Calculated properties

We ran MS2 on Na3Li(SO4)2·6H2O (space group R3c, #161) and found that its modulus of elasticity in shear (isotropic) is 15.6 GPa, its polycrystalline Young's modulus E is 40.6 GPa, its isotropic Poisson's ratio is 0.297, its C11 is 58.2 GPa, its C12 is 23.0 GPa and its C13 is 20.8 GPa. We ran RPBE on Zr2InC MAX phase and found that its modulus of elasticity in shear (isotropic) is 80.1 GPa, its polycrystalline Young's modulus E is 194 GPa, its isotropic Poisson's ratio is 0.211, its C11 is 240 GPa, its C12 is 58.0 GPa and its C13 is 52.1 GPa.